At the r²SCAN+DMFT at 600 K with a fixed double counting level, orthorhombic ScCoSn (Pnma) shows a sensitivity of the electrical resistivity to a factor-of-ten decrease in the assumed scattering rate of 81 %.